## As2 In3 P1 in Cmc21
DFT-LDA results
remark: doubtful: it includes the strain energy of another functional's geometry
energy of mixing from InP and InAs in the P63mc structure: 1.377 meV/atom